DFT results

With r²SCAN, we obtain for double perovskite barium lutetium tantalate an average volume per atom of 14.7 Å3/atom. With PBEsol, we obtain for MoSiGe in P3212 (at 6 GPa) an average volume per atom of 13.6 Å3/atom.